Simulation summary

- Pd(100) on a Cu2ZnGeS4(001) substrate: r²SCAN+rVV10 (remark: this method failed a lab check: work of separation) interfacial work of separation 1.69 J/m2
- La2Pt2O5 [P42/m]: r2SCAN E_coh (SOC) 5.95 eV per atom
- monoclinic Ca2UPuN4 [P2/m, monoclinic]: r2SCAN electronic density of states N(E_F) with SO coupling 0.35 per eV per atom
- LiGaW2O8 [P2/c]: r2SCAN (remark: without LO-TO splitting) ω_max(Γ) 997 cm-1
- Y2PdZn [P21/m]: r2SCAN formation energy per atom -0.64 eV per atom
- cubic BaSr3Sb3 [P2_13, cubic], 121Sb Mössbauer spectrum: r²SCAN+rVV10 Sb isomer shift relative to InSb 0.90 mm/s, Mössbauer quadrupole coupling of antimony -2.08 mm/s, Sb-site V_zz 4.75 ×10²¹ V/m², η_Q(Sb) 0.51
- Y2ZnGa3 [P3m1]: PET-OMAD-S (machine-learned potential) average volume per atom 19.5 Å3/atom
- orthorhombic RbDyMgTe3 [Cmcm, orthorhombic]: r²SCAN+rVV10 shifted to the HSE06 gap index of refraction for a-polarized light (589 nm) 2.81, refractive index n along [010] at λ = 589 nm 2.54, refractive index n in the crystallographic c direction at λ = 589 nm 2.70